## LaPd2Ge2 [I4/mmm]
PET-OMAD-S (machine-learned potential) results
cell volume V: 188.9 Å³
number of formula units Z: 2

## Ti2AlN [C2/m]
GGA-PBEsol results
unit cell volume: 103.8 Å³
number of formula units Z: 2

## SrCd [Pm-3m]
r²SCAN results
cell volume: 65.94 Å³
number of formula units Z: 1

## ordered Hf1.5Zr0.5SnC [P3m1, no. 156]
GGA-PBEsol results
conventional cell volume (8 atoms): 136.9 Å³
volume per atom: 17.11 Å³

## Sn2CSi9 [P3, no. 143]
GGA-PBE results
volume of the conventional unit cell: 242.6 Å³
number of atoms in the cell: 12

## Li2HfTeO6 [R3]
r2SCAN+rVV10 results
cell volume V (hexagonal axes, Z = 3): 335.7 Å³
volume per atom: 11.19 Å³

## Rb8WMo8Sb6TeO48 [C2, no. 5]
r²SCAN results
unit cell volume: 2233 Å³
number of formula units Z: 2
volume per atom: 15.51 Å³

## SnSi2 [I-4m2, no. 119]
PET-OMAD-S (machine-learned potential) results
unit cell volume (12 atoms): 292.5 Å³
volume per atom: 24.37 Å³

## KCd4AsP2 [R-3m, no. 166]
r2SCAN+rVV10 results
conventional cell volume (hexagonal axes, Z = 3): 592.1 Å³
volume per atom: 24.67 Å³

## KMgH3 [Pm-3m]
r²SCAN results
unit cell volume (Z = 1): 63.40 Å³

## GeScSbTe4 [I-4m2]
PW91 results
unit cell volume: 433.9 Å³
number of atoms in the cell: 14

## Mg3Hg3Se5Te [P3m1, no. 156]
r²SCAN results
volume of the unit cell: 346.5 Å³
number of formula units Z: 1